Calculated properties

| crystal | symmetry | method | formation energy [eV per atom] |
|---|---|---|---|
| Sn2ZrS6 | C2/m, #12 | HSE06+D3(BJ) | -0.99 |